First-principles data

Na11BiSn4O16 (space group P2)
functional: r²SCAN+rVV10
G-modulus: 56 GPa
Young modulus: 139 GPa

ThFe2As2 (space group I4/mmm)
functional: DFT-r2SCAN
G-modulus: 53 GPa
Young modulus: 138 GPa

Mn5B6 (space group Cmmm)
functional: DFT-r2SCAN
G-modulus: 190 GPa
Young modulus: 451 GPa

Ag5Zn2Al4 (space group C2/m)
functional: DFT-r2SCAN
G-modulus: 35.7 GPa
Young modulus: 95.2 GPa
Poisson's ratio: 0.33
ρ: 7.10 g cm⁻³
hydrostatic bulk modulus: 92.6 GPa
universal anisotropy: 0.67

Hg2In8SnSe3S13 (space group R3m)
functional: DFT-r2SCAN
G-modulus: 22 GPa
Young modulus: 59 GPa

Ta3AsSe3 (space group P63/m)
functional: DFT-r2SCAN
G-modulus: 51.8 GPa
Young modulus: 131 GPa
Poisson's ratio: 0.27
ρ: 9.47 g cm⁻³
hydrostatic bulk modulus: 90.6 GPa
universal anisotropy: 0.79

Mn3AlC (space group Pm-3m)
functional: DFT-r2SCAN
G-modulus: 79 GPa
Young modulus: 193 GPa

La6Ge3N2 (space group I4/mmm)
functional: DFT-r2SCAN
G-modulus: 29.1 GPa
Young modulus: 75.6 GPa
Poisson's ratio: 0.30
ρ: 5.97 g cm⁻³
hydrostatic bulk modulus: 63.3 GPa
universal anisotropy: 0.71

SrCu2Ge (space group P63/mmc)
functional: DFT-r2SCAN
G-modulus: 31.9 GPa
Young modulus: 82.1 GPa
Poisson's ratio: 0.28
ρ: 5.88 g cm⁻³
hydrostatic bulk modulus: 60.5 GPa
universal anisotropy: 2.4

K4Ge4TaNb3O20 (space group P21)
functional: DFT-r2SCAN
G-modulus: 43 GPa
Young modulus: 105 GPa

CaGa2P2 (space group P63/mmc)
functional: DFT-r2SCAN
G-modulus: 53.7 GPa
Young modulus: 129 GPa
Poisson's ratio: 0.20
ρ: 3.83 g cm⁻³
hydrostatic bulk modulus: 71.4 GPa
universal anisotropy: 0.02
experiment: density 3.853 g/cm³ (hexagonal, single crystal, 200 K, X-ray density)

La5RhSn4 (space group Cmcm)
functional: DFT-r2SCAN
G-modulus: 24 GPa
Young modulus: 64 GPa

Hf3Ni3Sb4 (space group I-43d)
functional: DFT-r2SCAN
G-modulus: 71 GPa
Young modulus: 181 GPa

VCoRuSi (space group F-43m)
functional: DFT-r2SCAN
G-modulus: 96 GPa

Ti3Si (space group P42/n)
functional: DFT-r2SCAN
G-modulus: 72.0 GPa
Young modulus: 183 GPa
Poisson's ratio: 0.27
ρ: 4.35 g cm⁻³
hydrostatic bulk modulus: 132 GPa
universal anisotropy: 0.05

Na2HPO4 (disodium hydrogen phosphate) (space group P21/c)
functional: DFT-r2SCAN
G-modulus: 27.4 GPa
Young modulus: 69.3 GPa
Poisson's ratio: 0.27
ρ: 2.61 g cm⁻³
hydrostatic bulk modulus: 48.3 GPa
universal anisotropy: 0.41
experiment: Na2HPO4 (nahpoite, P21/m): density 2.58 g/cm³ (X-ray density from cell)